Formula; Space group; Functional; Remark; Result
GeSe2; P-3m1; rev-vdW-DF2; -; "volume of the unit cell 68.88 Å³; number of formula units Z 1"
HoVO4; I41/amd; optB86b-vdW; -; "volume of the conventional unit cell (Z = 4) 316.3 Å³; volume per atom 13.18 Å³"
HfTa4CN4; R3m; GGA-PBEsol; -; "cell volume V (hexagonal axes) 323.0 Å³; number of atoms in the cell 30; volume per atom 10.77 Å³"
Cs2MnBr4; I4/mmm; GGA-PBEsol; not the ground state; "cell volume 496.4 Å³; number of formula units Z 2; volume per atom 35.45 Å³"
Cs2Rb3KBr6; Cmmm; GGA-PBE; -; conventional cell volume (Z = 2) 917.8 Å³
Lu4InGaN2; P-6m2; r²SCAN; -; "cell volume 148.9 Å³; number of atoms in the cell 8"
AgUF6; R-3; r2SCAN+U; -; unit cell volume (hexagonal axes, Z = 3) 423.8 Å³
Cu3Mn5Cl16; Cm; r2SCAN+U; -; unit-cell volume (48 atoms) 1066 Å³
Rb2MnI4; I4/mmm; HISS; -; "volume of the unit cell 616.7 Å³; number of atoms in the cell 14"
cubic TiBr4; -; vdW-DF3-opt2; -; cell volume (40 atoms) 1340 Å³
Ta6PdPt; Pm-3; BEEF-vdW; -; "unit cell volume 140.7 Å³; number of atoms in the cell 8"
Mg9In2O12; C2/m; HSEsol; -; volume of the conventional unit cell (Z = 2) 459.5 Å³